Computed values

Within HISS, Sc2YGaN4 in C2/m (remark: without LO-TO splitting) is found to have a top zone-centre optical mode of 688 cm-1.